First-principles data

CaIrO3-type NaCoF3
functional: DFT-PBEsol
unit cell volume (Z = 4): 223.2 Å³

Tl (space group P63/mmc)
functional: r2SCAN0
unit cell volume (2 atoms): 59.14 Å³

tetragonal ordered Ge2.5Si0.5N4 (space group I-4)
functional: PET-MAD-S 1.6 (machine-learned potential)
cell volume V (28 atoms): 306.0 Å³

rhombohedral SrPuBr4 (space group R-3m)
functional: r2SCAN+rVV10
unit cell volume (hexagonal axes, 18 atoms): 581.2 Å³

trigonal Zr2TiN3 (space group P-3m1)
functional: DFT-r2SCAN
volume of the conventional unit cell (Z = 1): 67.29 Å³
volume per atom: 11.21 Å³

tetragonal BiZrGe2O8 (space group I-4m2)
functional: DFT-r2SCAN
volume of the conventional unit cell (Z = 2): 299.5 Å³

tetragonal NiSi3P4 (space group I-42m)
functional: DFT-r2SCAN
unit-cell volume (16 atoms): 277.1 Å³
volume per atom: 17.32 Å³

PtSn2Nb2S10 (space group P-3m1)
functional: rev-vdW-DF2
unit cell volume (15 atoms): 309.8 Å³
volume per atom: 20.66 Å³

trigonal CdBeSeTe (space group P3m1)
functional: PET-OMAD-S (machine-learned potential)
unit cell volume (4 atoms): 99.74 Å³

trigonal Mg6S5Se (space group P3m1)
functional: PET-MAD-S 1.6 (machine-learned potential)
volume of the conventional unit cell (Z = 1): 279.4 Å³
volume per atom: 23.29 Å³

monoclinic In3GaSc2N6 (space group Cm)
functional: PET-OMAD-S (machine-learned potential)
unit cell volume: 343.6 Å³
number of formula units Z: 2

V2MoCr (space group F-43m)
functional: DFT-r2SCAN
unit cell volume: 212.3 Å³
number of formula units Z: 4

rhombohedral Cs2Ti(BO3)2 (space group R-3m)
functional: DFT-r2SCAN
volume of the conventional unit cell (hexagonal axes, 33 atoms): 515.8 Å³

monoclinic YSb3S6 (space group P21/m)
functional: r2SCAN+rVV10
unit cell volume: 472.2 Å³
number of atoms in the cell: 20

hexagonal LiMg4Os2H13 (space group P63/mmc)
functional: DFT-r2SCAN
volume of the unit cell: 350.8 Å³
number of formula units Z: 2

cubic WRuAgAl (space group F-43m)
functional: PET-OMAD-S (machine-learned potential)
unit cell volume (16 atoms): 238.8 Å³
volume per atom: 14.92 Å³